Simulation summary

Hf2TaSi2 (space group P4/mbm), (001) surface, slab: large
functional: the study of adsorption in BEEF-vdW (on RPBE's structures)
spread of the adsorption energy of H over BEEF-vdW's ensemble: 0.08 eV